We ran LDA on eta-Sn₄Au [Ccce] and found that its volume of the conventional unit cell is 484.2 Å³, its number of formula units Z is 4 and its volume per atom is 24.21 Å³.